Computed values

Calculations on rhombohedral AlScTe₃ [R3̄] with DFT (PBEsol) yield a unit cell volume (hexagonal axes, Z = 6) of 814.9 Å³.
With DFT (r2SCAN), we obtain for hexagonal magnesium polonide [P6₃mc] a unit cell volume (4 atoms) of 147.6 Å³.
With r²SCAN+U, we obtain for Li2VF6 [P42/mnm] a conventional cell volume of 185.9 Å³ and a number of atoms in the cell of 18.
With DFT (r2SCAN), we obtain for orthorhombic SnTiO₄ [Pbca] a unit cell volume (Z = 8) of 542.9 Å³.
Calculations on fcc platinum with AM05 yield a volume of the conventional unit cell (4 atoms) of 59.60 Å³.
With DFT (PBEsol), we obtain for orthorhombic Hg₂MgSe₂Te [Imm2] a volume of the unit cell (12 atoms) of 359.2 Å³.
With PET-OMat-S (machine-learned potential), we obtain for cubic Cd₃Na₂Te₄ [P4̄3m] a cell volume (9 atoms) of 320.5 Å³ and a volume per atom of 35.61 Å³.
Calculations on CaSn2Se3 [P-3m1] with DFT (LDA) yield a unit cell volume of 154.2 Å³ and a number of formula units Z of 1.
Calculations on tetragonal PdB [I4/mmm] with BLYP yield a unit cell volume of 113.9 Å³ and a number of atoms in the cell of 8.
With DFT (PBE), we obtain for zinc-blende GaSb [F-43m] a unit-cell volume (8 atoms) of 239.9 Å³ and a volume per atom of 29.99 Å³.
Calculations on monoclinic Ti₆Ba₂O₁₁N₂ [Cm] with DFT (r2SCAN) yield a cell volume V (Z = 2) of 543.1 Å³ and a volume per atom of 12.93 Å³.
Calculations on tetragonal InNiPd [P4/nmm] with SevenNet-l3i5 (machine-learned potential) yield a volume of the conventional unit cell (6 atoms) of 98.52 Å³.
With DFT (PBEsol), we obtain for tetragonal Ga₂InP₃ [I4̄m2] a volume of the conventional unit cell of 261.1 Å³ and a number of atoms in the cell of 12.
Calculations on monoclinic PdCuF₄ [C2/m] with DFT (r2SCAN) yield a cell volume V of 153.2 Å³ and a number of formula units Z of 2.
With PBE+D3, we obtain for orthorhombic La4310 [Cmce] a unit cell volume of 821.4 Å³, a number of atoms in the cell of 68 and a volume per atom of 12.08 Å³.
Calculations on monoclinic AlCo₂LaO₅ [C2/c] with r²SCAN+U yield a cell volume V of 1156 Å³ and a number of formula units Z of 12.